Simulation summary

Q: What does r2SCAN give for Mg-doped CuGaO2 (10^20.55 cm⁻³) grown at 500 °C with an anion share of 0.7 and a Cu share of 1 (remark: an upper limit)?
A: The decimal logarithm of the compensation charge density in cm⁻³ is 12.